{"formula": "cubic Ba2ScPuO6", "sg": "Fm-3m", "xc": "r²SCAN+U", "unit cell volume [Å³]": 608.8, "number of atoms in the cell": 40, "volume per atom [Å³]": 15.22}
{"formula": "antiperovskite Ti3InC", "xc": "PBEsol", "unit cell volume (Z = 1) [Å³]": 74.03, "volume per atom [Å³]": 14.81}
{"formula": "rhombohedral MoS2", "xc": "LDA", "unit cell volume (hexagonal axes) [Å³]": 151.4, "number of atoms in the cell": 9}
{"formula": "orthorhombic Al2In2SbTe3", "sg": "Imm2", "xc": "PBEsol", "unit cell volume [Å³]": 422.0, "number of atoms in the cell": 16, "volume per atom [Å³]": 26.37}
{"formula": "rhombohedral Cd5S3SeTe", "sg": "R3m", "xc": "PBEsol", "unit cell volume (hexagonal axes) [Å³]": 813.4, "number of formula units Z": 3, "volume per atom [Å³]": 27.11}
{"formula": "tetragonal (NH4)3KCu2Cl8·4H2O", "sg": "P-4", "xc": "r²SCAN+U+rVV10", "unit cell volume (38 atoms) [Å³]": 437.4}
{"formula": "tetragonal Au2AlAsSe4", "sg": "I-4", "xc": "r²SCAN", "unit cell volume [Å³]": 412.6, "number of formula units Z": 2}
{"formula": "orthorhombic NiGeF4", "sg": "Pmn21", "xc": "PBEsol", "unit cell volume (12 atoms) [Å³]": 160.1, "volume per atom [Å³]": 13.34}
{"formula": "monoclinic Te", "sg": "C2/m", "xc": "MACE-MPA-0 (machine-learned potential)", "remark": "doubtful", "unit cell volume [Å³]": 195.7, "number of atoms in the cell": 6, "volume per atom [Å³]": 32.62}
{"formula": "Sr2IrO4", "sg": "P2/m", "xc": "r²SCAN", "unit cell volume (7 atoms) [Å³]": 117.7}
{"formula": "cubic PuZn2", "sg": "Fd-3m", "xc": "r²SCAN", "unit cell volume [Å³]": 451.8, "number of formula units Z": 8}
{"formula": "hexagonal CrSi2", "xc": "r²SCAN", "unit cell volume (9 atoms) [Å³]": 104.2}
{"formula": "AgCu2Sb", "sg": "P-6m2", "xc": "PET-OMat-S (machine-learned potential)", "unit cell volume (Z = 1) [Å³]": 72.84}
{"formula": "WGe", "sg": "P-6m2", "xc": "PET-OMat-S (machine-learned potential)", "unit cell volume [Å³]": 31.86, "number of atoms in the cell": 2, "volume per atom [Å³]": 15.93}
{"formula": "orthorhombic Y2Zr5Ir3", "sg": "Cmc21", "xc": "r²SCAN", "unit cell volume [Å³]": 876.0, "number of formula units Z": 4}
{"formula": "BaMn2Ge2", "sg": "I4/mmm", "xc": "MACE-MPA-0 (machine-learned potential)", "unit cell volume [Å³]": 211.6, "number of formula units Z": 2}
{"formula": "Ag3NiNbO5", "sg": "P-1", "xc": "r²SCAN+U", "unit cell volume (Z = 4) [Å³]": 540.8}
{"formula": "orthorhombic Mo2ZrN", "sg": "Cmmm", "xc": "PBEsol", "unit cell volume [Å³]": 115.0, "number of formula units Z": 2, "volume per atom [Å³]": 14.38}
{"formula": "orthorhombic GaPO4", "sg": "Cmmm", "xc": "r²SCAN", "unit cell volume (12 atoms) [Å³]": 103.1, "volume per atom [Å³]": 8.590}
{"formula": "tetragonal TiTaW2", "sg": "P4mm", "xc": "r²SCAN", "unit cell volume (4 atoms) [Å³]": 66.08}
{"formula": "cubic LiHfIrGe", "sg": "F-43m", "xc": "LDA", "unit cell volume [Å³]": 232.0, "number of formula units Z": 4, "volume per atom [Å³]": 14.50}
{"formula": "orthorhombic ScHf3Si4", "sg": "Pmm2", "xc": "r²SCAN", "unit cell volume [Å³]": 136.7, "number of atoms in the cell": 8}
{"formula": "tetragonal Ta5Mo4", "sg": "I4/mmm", "xc": "MACE-MPA-0 (machine-learned potential)", "unit cell volume [Å³]": 305.1, "number of formula units Z": 2, "volume per atom [Å³]": 16.95}
{"formula": "trigonal AlLaNi2As2", "sg": "P-3m1", "xc": "LDA", "unit cell volume (Z = 1) [Å³]": 96.24}
{"formula": "orthorhombic ScAlTa2O8", "sg": "Imm2", "xc": "MACE-MPA-0 (machine-learned potential)", "unit cell volume (Z = 2) [Å³]": 274.2}
{"formula": "W4MoC5", "sg": "P-6m2", "xc": "PET-OMat-S (machine-learned potential)", "unit cell volume [Å³]": 105.4, "number of formula units Z": 1}
{"formula": "rhombohedral LaZnSbS", "sg": "R-3m", "xc": "PBEsol", "unit cell volume (hexagonal axes) [Å³]": 622.9, "number of atoms in the cell": 24}
{"formula": "tetragonal LiSmSe2", "sg": "I41/amd", "xc": "r²SCAN", "unit cell volume [Å³]": 393.8, "number of atoms in the cell": 16}
{"formula": "orthorhombic MnPb4", "sg": "Fmmm", "xc": "MACE-MPA-0 (machine-learned potential)", "remark": "not the ground state", "unit cell volume (Z = 4) [Å³]": 613.0, "volume per atom [Å³]": 30.65}
{"formula": "Li2AlInSe4", "sg": "I-4", "xc": "RPBE", "unit cell volume [Å³]": 421.7, "number of formula units Z": 2}
{"formula": "trigonal TaW2S2Se4", "sg": "P3m1", "xc": "rVV10", "unit cell volume [Å³]": 188.4, "number of atoms in the cell": 9, "volume per atom [Å³]": 20.93}
{"formula": "hexagonal LaSc7", "sg": "P-6m2", "xc": "PBEsol", "unit cell volume (Z = 1) [Å³]": 198.8, "volume per atom [Å³]": 24.85}